Calculated properties

1. monoclinic FeAs$_{4}$ (C2/c), 57Fe Mössbauer spectrum: r2SCAN meta-GGA ⟨δ⟩ relative to α-Fe 0.29 mm/s